r2SCAN gives GdNiC2 in #38 a magnetic moment per atom of 0.00 Bohr magnetons per atom. PBE predicts that Ni5Pt4Al7 in #215 has a magnetic moment per atom of 0.00 Bohr magnetons per atom.